RbPt2S3 in R-3m, selenium substituting for sulfur (SeS), growth conditions most conducive to defect formation | r2SCAN with HSE06 band edges | formation energy at the VBM for charge state 0: 0.06 eV | formation energy at the VBM for charge state -1: 2.59 eV | formation energy at the VBM for charge state -2: 5.37 eV
RbDyW2O8 in P-3m1 | r2SCAN shifted to the HSE06 gap | static index of refraction (electronic only): 1.72 | high-frequency dielectric constant: 2.97 | RI at 589 nm: 1.75 | birefringence Δn at long wavelengths: 0.043 | birefringence at 589 nm: 0.045 | Abbe number (ν_d): 39
C20H14CuO10 in P-1 | HSE06 hybrid DFT | largest absolute integrated magnetization in any Cu atomic sphere: 0.79 Bohr magnetons
SrLaAsS in R3m | r2SCAN+rVV10 | B/G: 1.56 | longitudinal sound velocity v_L: 4.76 km s⁻¹ | transverse elastic wave velocity v_t: 2.79 km s⁻¹ | average sound velocity: 3.10 km s⁻¹ | Debye characteristic temperature: 301 K | κ_min: 0.61 W/m-K
ThVO4 in Cmc21 | HSE06 hybrid DFT | mean atomic volume: 11.9 Å³ per atom
Cs2N2Cl in C2/m | vdW-DF3-opt2 (remark: the magnetic order is undecided) | maximum local magnetic moment: 0.02 Bohr magnetons | saturation magnetisation μ_0M_s: 0.01 T | unsigned degree of spin polarisation at E_F: 6 %
BaMgPH in P6_3mc | PET-OMat-S+D3(BJ) (machine-learned potential) | min. optical phonon freq. at Γ (imag. as negative): 67.52 cm^-1
La3O4At in P4/mmm | r2SCAN meta-GGA | band gap E_g neglecting spin-orbit coupling (r2SCAN): 3.35 eV